La4GeTe3 in Cmmm | r²SCAN+rVV10 | L*: 59 | a*: -1 | b* coordinate in CIELAB colour space: 1 | chroma C*: 1
Zr3RhGa3 in Cmcm | r2SCAN meta-GGA | L*: 75 | a*: 2 | b* coordinate in CIELAB colour space: 6 | chroma C*: 6
GaRuSc₂ in P4/mmm | r2SCAN meta-GGA | L*: 76 | a*: -1 | b* coordinate in CIELAB colour space: 3 | chroma C*: 3
MoTiGe in Pmmn | r2SCAN meta-GGA | L*: 78 | a*: 0.00 | b* coordinate in CIELAB colour space: 0.00 | chroma C*: 1
Ir₆VTi in P4/mmm | r2SCAN meta-GGA | L*: 85 | a*: 1 | b* coordinate in CIELAB colour space: -2 | chroma C*: 2
Pd₄Ca₃Si₂ in C2/m | r2SCAN meta-GGA | L*: 78 | a*: 1 | b* coordinate in CIELAB colour space: 5 | chroma C*: 5
CuPtRhMg₃Y₃ in P6̄ | r2SCAN meta-GGA | L*: 81 | a*: 0.00 | b* coordinate in CIELAB colour space: 4 | chroma C*: 4
MgZr2TiN in P4/mmm | r2SCAN meta-GGA | L*: 76 | a*: -1 | b* coordinate in CIELAB colour space: -1 | chroma C*: 1
Ti₂MgScN in P4/mmm | r2SCAN meta-GGA | L*: 76 | a*: 1 | b* coordinate in CIELAB colour space: 4 | chroma C*: 4
BiInNb₆ in Pm3̄ | r2SCAN meta-GGA | L*: 79 | a*: 2 | b* coordinate in CIELAB colour space: -1 | chroma C*: 3
Sc₆Sb₂As₃Te in C2/m | r2SCAN meta-GGA | L*: 68 | a*: 2 | b* coordinate in CIELAB colour space: -4 | chroma C*: 5
SnInPd₄La₂ in P3̄m1 | r2SCAN meta-GGA | L*: 65 | a*: 11 | b* coordinate in CIELAB colour space: -2 | chroma C*: 11
CeSn3 in Pm-3m | r2SCAN meta-GGA | L*: 87 | a*: -1 | b* coordinate in CIELAB colour space: 4 | chroma C*: 4
TaSc₄N₅ in Immm | r2SCAN meta-GGA | L*: 56 | a*: 27 | b* coordinate in CIELAB colour space: 20 | chroma C*: 34
Zr₅Si₂Sb₂ in Cmce | r2SCAN meta-GGA | L*: 72 | a*: 0.00 | b* coordinate in CIELAB colour space: 3 | chroma C*: 3
Mg2Cu3Zn in P63/mmc | r2SCAN meta-GGA | L*: 89 | a*: 0.00 | b* coordinate in CIELAB colour space: 6 | chroma C*: 6
GaZnPdSr in R3m | r2SCAN meta-GGA | L*: 81 | a*: 6 | b* coordinate in CIELAB colour space: 7 | chroma C*: 9
InRhLu in Pnma | r2SCAN meta-GGA | L*: 77 | a*: 2 | b* coordinate in CIELAB colour space: -6 | chroma C*: 6
Ba2ZnGa3Sn4 in P-4m2 | r2SCAN meta-GGA | L*: 82 | a*: -3 | b* coordinate in CIELAB colour space: 0.00 | chroma C*: 3
La₂BaTe₃ in Immm | r²SCAN+rVV10 | L*: 39 | a*: 16 | b* coordinate in CIELAB colour space: -16 | chroma C*: 22
HoMo6Se8 in R-3 | r2SCAN meta-GGA | L*: 72 | a*: 1 | b* coordinate in CIELAB colour space: 2 | chroma C*: 2
AlNiCa in Pnma | r2SCAN meta-GGA | L*: 82 | a*: -2 | b* coordinate in CIELAB colour space: -1 | chroma C*: 2
In₄PdMg in I4/mcm | r2SCAN meta-GGA | L*: 88 | a*: -1 | b* coordinate in CIELAB colour space: 0.00 | chroma C*: 1
Ga₈NiSc₂ in P4/mmm | r2SCAN meta-GGA | L*: 84 | a*: -2 | b* coordinate in CIELAB colour space: -1 | chroma C*: 2